Task: estimate the r²SCAN+rVV10 result for Ba₃Si₄H₂ (space group #166).
Answer: magnetic moment 0.00 μB per formula unit